| crystal | symmetry | functional | unit cell volume [Å³] | number of atoms in the cell |
|---|---|---|---|---|
| CsAgCl<sub>2</sub> | No. 129 | GGA-PBEsol | 240.0 | 8 |